Simulation summary

* rhombohedral Nb4In2BaKO12 (R-3m, rhombohedral): r2SCAN volume 13 Å^3/atom
* non-crystalline Zn0.8Ge0.2O1.2: r²SCAN+rVV10 (remark: a learned potential made the glass; this method failed its lab check; its conductivities tend to be low) κAF(300 K) 0.699 W/(m K), thermal diffusivity coefficient at room temperature 0.270 mm²/s